{"compound": "CuHg₂AlS₄", "space_group": "I4̄", "method": "LDA", "volume of the conventional unit cell [Å³]": 333.0, "number of formula units Z": 2}
{"compound": "HgCl2", "space_group": "Pnma", "method": "r2SCANh", "volume of the conventional unit cell (12 atoms) [Å³]": 339.5}